Simulation summary

NaCaMnO4 [Pnma]
functional: r2SCAN+U
average linear thermal expansion coefficient at 300 K from r2SCAN+U in the full quasi-harmonic approximation: 13.5 ppm/°C
proportion of the positive part of the thermal expansion coefficient α at 300 K cancelled by phonons with Grüneisen parameter γ < 0, from r2SCAN with a Hubbard U correction: 6 %
r2SCAN+U thermoelastic relaxation strength Δ at 300 K: 12.70 parts per thousand